r2SCAN gives Sc3IrGe2 in Pnma an intraband plasma frequency of 1.61 eV, an rms band velocity at the Fermi level of 2.35 ×10⁵ m/s, a product of resistivity and mean free path of 46.5 ×10⁻¹⁶ Ω m², a minimum plasma frequency of 1.17 eV, a largest intraband plasma frequency of 2.11 eV and a ρλ product along the best axis of 30.5 ×10⁻¹⁶ Ω m².

r2SCAN gives Ni₂IrPd in P4/mmm, No. 123 an intraband plasma frequency of 3.92 eV, an rms band velocity at the Fermi level of 3.08 ×10⁵ m/s, a product of resistivity and mean free path of 11.5 ×10⁻¹⁶ Ω m², a minimum plasma frequency of 1.88 eV, a largest intraband plasma frequency of 4.62 eV and a ρλ product along the best axis of 8.45 ×10⁻¹⁶ Ω m².

r2SCAN gives BaTiCuAs2 in I-4m2 an intraband plasma frequency of 2.17 eV, an rms band velocity at the Fermi level of 2.59 ×10⁵ m/s, a product of resistivity and mean free path of 29.1 ×10⁻¹⁶ Ω m², a minimum plasma frequency of 1.53 eV, a largest intraband plasma frequency of 2.43 eV and a ρλ product along the best axis of 23.3 ×10⁻¹⁶ Ω m².

r2SCAN predicts that Ta₄WMn₅ in P4/mmm, No. 123 has an intraband plasma frequency of 4.07 eV, an rms band velocity at the Fermi level of 5.70 ×10⁵ m/s, a product of resistivity and mean free path of 17.4 ×10⁻¹⁶ Ω m², a minimum plasma frequency of 3.25 eV, a largest intraband plasma frequency of 4.42 eV and a ρλ product along the best axis of 14.6 ×10⁻¹⁶ Ω m².

r2SCAN predicts that CrNi₄Cu in P4/mmm, No. 123 has an intraband plasma frequency of 3.62 eV, an rms band velocity at the Fermi level of 2.23 ×10⁵ m/s, a product of resistivity and mean free path of 10.5 ×10⁻¹⁶ Ω m², a minimum plasma frequency of 2.97 eV, a largest intraband plasma frequency of 3.90 eV and a ρλ product along the best axis of 9.17 ×10⁻¹⁶ Ω m².

r2SCAN gives LaRhCuSn₂ in P2₁/m, No. 11 an intraband plasma frequency of 4.60 eV, an rms band velocity at the Fermi level of 5.95 ×10⁵ m/s, a product of resistivity and mean free path of 14.6 ×10⁻¹⁶ Ω m², a minimum plasma frequency of 3.55 eV, a largest intraband plasma frequency of 5.09 eV and a ρλ product along the best axis of 12.3 ×10⁻¹⁶ Ω m².

r2SCAN predicts that TiFeCoSn in F-43m has an intraband plasma frequency of 3.45 eV, an rms band velocity at the Fermi level of 4.42 ×10⁵ m/s and a product of resistivity and mean free path of 19.5 ×10⁻¹⁶ Ω m².

r²SCAN+rVV10 gives Mo2TeSeS2 in P3m1 an intraband plasma frequency of 0.54 eV, an rms band velocity at the Fermi level of 1.79 ×10⁵ m/s, a product of resistivity and mean free path of 333 ×10⁻¹⁶ Ω m², a minimum plasma frequency of 0.00 eV, a largest intraband plasma frequency of 0.66 eV and a ρλ product along the best axis of 222 ×10⁻¹⁶ Ω m².